Computed values

Compound & Symmetry & Case & Theory & Adsorption energy of H by HSE06+D4 [eV] \\
\hline
MgCN$_2$ & R$\bar{3}$m & (11$\bar{2}$0) facet, slab: large & the study of adsorption in HSE06+D4 (starting from r2SCAN's structures) & 1.49 \\